1. ScHSe [P-6m2, No. 187]: r²SCAN energy spacing of the two uppermost valence bands 1.27 eV